HfMnSb2 in P-3m1, trigonal
functional: DFT-r2SCAN
density: 8.45 g/cm³
energy above competing phases: -13 meV/atom
cohesive energy: 4.11 eV/atom
states at Fermi level: 0.38 per eV per atom

Zn4B6O13 in I-43m
functional: DFT-r2SCAN
density: 4.26 g/cm³
energy above competing phases: -32 meV/atom
cohesive energy: 5.74 eV/atom

amorphous nickel-zirconium-tungsten-nitrogen (55 at.% Ni, 26 at.% Zr, 9 at.% W and 10 at.% N)
functional: DFT-r2SCAN
remark: a learned potential made the glass
density: 9.027 g/cm³
formation energy: -0.376 eV/atom

Cu3Mo in Pmmm, orthorhombic
functional: DFT-r2SCAN
density: 9.433 g/cm³
mean distance to the nearest neighbour: 2.499 Å
lattice constant a: 2.499 Å
lattice constant b: 3.699 Å
lattice constant c: 5.458 Å
mean distance from the Cu site to its 12 nearest neighbours: 2.607 Å

KCuHfS3 in Cmcm
functional: DFT-r2SCAN
density: 4.89 g/cm³
energy above competing phases: -74 meV/atom
cohesive energy: 4.81 eV/atom

CuO4Rh2 in Fd-3m, cubic
functional: DFT-r2SCAN
density: 7.164 g/cm³
mean distance to the nearest neighbour: 2.016 Å
lattice constant a: 8.518 Å
mean distance from the O site to its 4 nearest neighbours: 2.032 Å

amorphous HZO (Hf:Zr = 88:12)
functional: r2SCAN+rVV10
remark: a learned potential made the glass
density: 9.06 g/cm³

N2TiZr in P63/mmc, hexagonal
functional: DFT-r2SCAN
density: 6.38 g/cm³
energy above competing phases: 103 meV/atom
cohesive energy: 6.83 eV/atom
states at Fermi level: 0.08 per eV per atom